Rb$_{3}$Y$_{2}$InS$_{6}$ in C2/m was studied in r2SCAN+rVV10, where its rubidium 4p occupation number per atom equals 6.0, its barycentre of the filled part of the Rb 4p band referenced to the valence band edge E$_{v}$ equals -10.12 eV, its yttrium 4d occupation number per atom equals 1.7, its indium 5s occupation number per atom equals 0.9, its barycentre of the filled part of the In 5s band referenced to the valence band edge E$_{v}$ equals -5.26 eV and its indium 5p occupation number per atom equals 1.5.
LaIr$_{2}$Al$_{3}$ in C2/m was studied in r²SCAN, where its lanthanum 5d occupation number per atom equals 2.1, its occupied La 5d band center relative to the Fermi level equals -2.72 eV, its lanthanum 4f occupation number per atom equals 0.2, its occupied La 4f band center relative to the Fermi level equals -1.89 eV, its iridium 5d occupation number per atom equals 8.2 and its occupied Ir 5d band center relative to the Fermi level equals -2.84 eV.
germanium(oP32) was studied in r²SCAN, where its germanium 4s occupation number per atom equals 1.3, its barycentre of the filled part of the Ge 4s band referenced to the valence band edge E$_{v}$ equals -8.77 eV, its germanium 4p occupation number per atom equals 2.7 and its barycentre of the filled part of the Ge 4p band referenced to the valence band edge E$_{v}$ equals -3.28 eV.
Within r²SCAN, La2RhPd in Amm2 is found to have a lanthanum 5d occupation number per atom of 2.1, an occupied La 5d band center relative to the Fermi level of -2.26 eV, a lanthanum 4f occupation number per atom of 0.2, an occupied La 4f band center relative to the Fermi level of -2.08 eV, a rhodium 4d occupation number per atom of 8.4 and an occupied Rh 4d band center relative to the Fermi level of -2.23 eV.
CaLa4Bi5 in Immm was studied in r2SCAN+rVV10, where its lanthanum 5d occupation number per atom equals 2.0, its lanthanum 4f occupation number per atom equals 0.1, its occupied La 4f band center relative to the Fermi level equals -0.70 eV, its bismuth 6s occupation number per atom equals 1.7, its occupied Bi 6s band center relative to the Fermi level equals -9.77 eV and its bismuth 6p occupation number per atom equals 3.9.
CsThSe$_{2}$Cl in P2$_{1}$/m was studied in r2SCAN+rVV10, where its cesium 5p occupation number per atom equals 6.0, its barycentre of the filled part of the Cs 5p band referenced to the valence band edge E$_{v}$ equals -7.34 eV, its thorium 6d occupation number per atom equals 2.2, its thorium 5f occupation number per atom equals 0.6, its barycentre of the filled part of the Th 5f band referenced to the valence band edge E$_{v}$ equals -0.87 eV and its selenium 4p occupation number per atom equals 4.7.
Within r²SCAN, GdYF$_{6}$ in P$\bar{6}$ is found to have a fluorine 2p occupation number per atom of 5.6 and a barycentre of the filled part of the F 2p band referenced to the valence band edge E$_{v}$ of -1.52 eV.
C11H9AuCl3N in P-1 was studied in r2SCAN+rVV10, where its carbon 2p occupation number per atom equals 2.8, its barycentre of the filled part of the C 2p band referenced to the valence band edge E$_{v}$ equals -4.43 eV, its chlorine 3p occupation number per atom equals 5.4 and its barycentre of the filled part of the Cl 3p band referenced to the valence band edge E$_{v}$ equals -1.83 eV.